crystal & space group & case & method & result \\
\hline
AuNd2P2O & C2/m & (010) face, top layer AuNd2P2O, then AuNd2P2O & r2SCAN & surface energy σ 1.2 J m-2 \\
MnCa2Cl6 & Pnnm & - & r2SCAN+U+rVV10 & Curie–Weiss temperature 0.14 K \\
Ga2Ag3Ca & Cmmm & +2% (001) biaxial strain & MACE-MPA-0 (machine-learned potential) & energy difference ΔE with respect to the unstrained lattice 4.586 meV per atom; average in-plane stress (σxx + σyy)/2 (tensile > 0) 1.731 GPa \\
C8H11N4NaO8 & P-1 & - & r2SCAN+rVV10 & avg. Bader vol. (Na) 8.3 Å³; avg. Bader vol. (C) 6.3 Å³; avg. Bader vol. (O) 17.9 Å³; avg. Bader vol. (N) 12.8 Å³; avg. Bader vol. (H) 3.1 Å³ \\